{"formula": "Fe2GaIrO6", "sg": "Ibca", "xc": "r²SCAN+U", "unit-cell volume [Å³]": 839.2, "number of atoms in the cell": 80, "volume per atom [Å³]": 10.49}
{"formula": "zincblende GaAs", "sg": "F-43m", "xc": "GFN1-xTB (tight binding)", "unit cell volume (Z = 4) [Å³]": 192.7}
{"formula": "Ca18ScGa17Se18S27", "sg": "P3m1", "xc": "vdW-DF-cx", "unit cell volume (Z = 1) [Å³]": 1949}
{"formula": "B2 MgAg", "xc": "DFT-PBEsol", "cell volume (2 atoms) [Å³]": 35.37}
{"formula": "LuAuPb", "sg": "P6_3mc", "xc": "DFT-r2SCAN", "unit cell volume [Å³]": 144.5, "number of formula units Z": 2}
{"formula": "In16Sn16O55Se", "sg": "P-43m", "xc": "DFT-r2SCAN", "unit cell volume [Å³]": 1091, "number of atoms in the cell": 88, "volume per atom [Å³]": 12.40}
{"formula": "CdBr", "sg": "R-3m", "xc": "DFT-HSE06", "cell volume (hexagonal axes, 12 atoms) [Å³]": 418.1}
{"formula": "KHSO4", "sg": "Pna21", "xc": "DFT-r2SCAN", "unit cell volume [Å³]": 372.7, "number of atoms in the cell": 28}